Computed values

Q: What does DFT (PBEsol) give for Ru3Ag2Co7 [P3m1]?
A: The lattice constant a is 2.618 Å, the lattice constant c is 24.84 Å, the density is 10.49 g/cm³ and the mean distance to the nearest neighbour is 2.479 Å.